Simulation summary

derived from AMSET without the carriers' screening of phonons (r²SCAN's bands fitted to HSE06's, with spin-orbit coupling), and from the phonons' Boltzmann equation (r²SCAN+rVV10) predicts that In4Se3S (Cm) (temperature: 300) has a maximum n-type thermoelectric figure of merit at 300 K using the computed κ_L of 0.015.